{"formula": "LaTi0.25Pd0.75O3", "sg": "Pnma", "case": "random alloy", "xc": "r²SCAN+U", "volume [Å³ per atom]": 13.1}